{"compound": "Nb2V3Fe", "space_group": "R-3m", "system": "+1.5% (0001) biaxial strain", "method": "HSE06 hybrid DFT", "calculated electronic band gap [eV]": 0.00}
{"compound": "CuNiGe3O8", "space_group": "Cm", "system": "-0.75% (100) biaxial strain", "method": "evGW0@r²SCAN", "calculated electronic band gap [eV]": 4.37}
{"compound": "NiNbF8", "space_group": "P-1", "method": "HSE06 hybrid DFT", "calculated electronic band gap [eV]": 1.96}
{"compound": "NaTlZnS2", "space_group": "C2/m", "system": "lattice fixed to that of NaTlCdS2", "method": "HSE06 hybrid DFT", "calculated electronic band gap [eV]": 2.14}